Formula  Symmetry  Method  Result
Ag4 Mg1 Mo2 O24 Te8  P1, No. 1  HSE06  theoretical least direct gap 2.50 eV
Fe1 O7 P2  P2_1, No. 4  r²SCAN+U  electron mass (at 22° from [10−1]) 2.4 m_e; electron mass (along b) 3.4 m_e; electron mass (at 3° from [101]) 6.5 m_e
Y-Co-Al compound Y2CoAl8  P4/mmm, No. 123  r²SCAN  shear modulus 76.0 GPa; Young's modulus 179 GPa; Poisson ratio 0.18; density 3.84 g/cm³; hydrostatic bulk modulus 92.6 GPa; universal anisotropy index 0.01
Heusler Rh2MnGe  -  r²SCAN0  formation energy -0.87 eV per atom
Cs3PuF7  Cm  r²SCAN+U  sizes of spin moments (with spin-orbit coupling, Pu) 3.37 μB; net spin moment (with spin-orbit coupling) 3.85 μB per formula unit
iron palladium germanide Fe2Pd6Ge  Fmmm, No. 69  r²SCAN  site moments (Fe) 3.43 μB
Cl2 Cs2 F4 Os1  Fmmm, No. 69  r²SCAN+rVV10  electron density of states mass 15 m_e; effective density of conduction states at 300 K 1.5e+21 per cm³; distance to the next conduction band of its spin 0.30 eV; hole mass 5.1 m_e; hole density of states mass 5.5 m_e; effective density of valence states at 300 K 3.2e+20 per cm³
MgAl2SiC3  Pnma  derived from diffusion Monte Carlo on cohesion (with LDA's fixed nodes) and from the RPA on formation and cohesion (on r²SCAN's orbitals)  shortfall of the RPA's cohesive energy 0.27 eV per atom